First-principles data

| compound | symmetry | functional | result |
|---|---|---|---|
| R-3m SmSI(0001) on P42/mnm SnO2(100) | - | r2SCAN+rVV10 | work of separation 0.190 J/m²; shortest distance across 3.17 Å; interface dipole -0.271 eV |
| Al28 Ta1 | I-43m | r2SCAN | states at the Fermi level 0.46 per eV per atom |